Calculations on a P2/c ZnWO₄(111)/P2/c InTaO₄(111̄) heterostructure with r²SCAN+rVV10 with HSE06 band edges yield a valence band lineup (ZnWO₄ measured from InTaO₄) of 0.156 eV and a conduction band lineup (ZnWO₄ measured from InTaO₄) of -0.855 eV. With r²SCAN+rVV10, we obtain for orthorhombic SrLaAgTe₃ (strontium lanthanum silver telluride) (Pnma, no. 62) a minimum Ag–Te interatomic distance of 2.74 Å, a minimum La–Te interatomic distance of 3.26 Å and a minimum Sr–Te interatomic distance of 3.38 Å. With hybrid DFT (HSE06), we obtain for an antimony monovacancy (V_Sb) in tetragonal F1 Mg1 Sb1 Sr1 (P4/nmm, no. 129) a transition level ε(2+/1+) measured from the VBM of 0.21 eV, a transition level ε(2+/1+) measured down from the CBM of 1.47 eV, a transition level ε(1+/0) measured from the VBM of 1.51 eV and a transition level ε(1+/0) measured down from the CBM of 0.17 eV. With DFT-PBEsol, we obtain for orthorhombic ScNbMoGa intermetallic (Cmm2, no. 35) (remark: doubtful: it relaxed to a cell whose proportions differ from the given one's by over 8%) a N(E) within ~0.4 eV of EF of 0.708 states/eV per atom and a max. Γ phonon freq. (computed cell) of 270.4 1/cm. With DFT (r2SCAN), we obtain for tetragonal Ba₂Mg₄AgSn₃ intermetallic (P4̄m2, no. 115) an optical reflectivity R at 450 nm of 51 %, an optical reflectivity R at 550 nm of 43 %, an optical reflectivity R at 633 nm of 43 % and an optical reflectivity R at 650 nm of 44 %. With PET-OMat-S (machine-learned potential), we obtain for rhombohedral C1 Ge8 Si7 (R3m, no. 160) a formation energy per atom of 0.18 eV per atom. With DFT (r2SCAN), we obtain for tetragonal Sr₃Ru₂O₇ (strontium ruthenium oxide) (I4/mmm, no. 139) a particle elongation (Gibbs–Wulff construction) of 1, an ECS flatness of 1.355, a fractional area of the dominant set of symmetry-equivalent faces on the Wulff polyhedron of 40 %, an average surface energy of the equilibrium crystal shape of 0.98 J/m2, a 5 nm particle formation energy of -2.117 eV per atom and an equilibrium crystal shape (ECS) sphericity Ψ of 0.88. With DFT (r2SCAN), we obtain for tetragonal MnGaSi (manganese gallium silicide) (P4/nmm, no. 129) a calculated Eg of 0.74 eV. Calculations on trigonal Tl₂Se (thallium selenide) (P3̄m1, no. 164) with r²SCAN+rVV10 yield an interband transition threshold of 1.05 eV, a solar energy absorption of an opaque layer of 57 %, a VLT (10 nm film) of 28 %, a hyperbolic bandwidth of 0.00 eV and an average imaginary part of the interband relative permittivity (800–2500 nm) of 2.2. With DFT (r2SCAN), we obtain for orthorhombic LaIr₂Zn₅ intermetallic (Immm, no. 71) a ratio of absorption cross-section to particle volume for a small sphere suspended in water at wavelengths of 400 to 700 nm of 21 μm²/μm³ and a ratio of absorption cross-section to particle volume for a small sphere suspended in water at wavelengths of 700 to 1350 nm of 3.9 μm²/μm³. With DFT (r2SCAN), we obtain for orthorhombic CaAg₆Ga₆ intermetallic (Immm, no. 71) a ρλ product along the least favorable axis of 16.7 ×10⁻¹⁶ Ω m². With hybrid DFT (HSE06), we obtain for tetragonal ZrSn₂ intermetallic (I4/mcm, no. 140) a formation energy per atom of -0.28 eV per atom. With r²SCAN+rVV10, we obtain for monoclinic Ca3 Ge2 P4 (P2₁/c, no. 14) (remark: without LO-TO splitting) a highest phonon wavenumber at q = 0 (without LO–TO splitting) of 375 1/cm. Calculations on hexagonal Sc₆Sn₂As (scandium tin arsenide) (P6̄2m, no. 189) with DFT (r2SCAN) yield a ρλ product along the least favorable axis of 37.2 ×10⁻¹⁶ Ω m² and a current spin polarization of 31 %. With r²SCAN+rVV10, we obtain for Ba5Sb2O2 (P4/mmm) a B0 of 42 GPa. With DFT (r2SCAN), we obtain for tetragonal PdAg₄Au₄ intermetallic (I4/mmm, no. 139) an optical reflectivity R at 450 nm of 50 %, an optical reflectivity R at 550 nm of 68 %, an optical reflectivity R at 633 nm of 70 % and an optical reflectivity R at 650 nm of 72 %.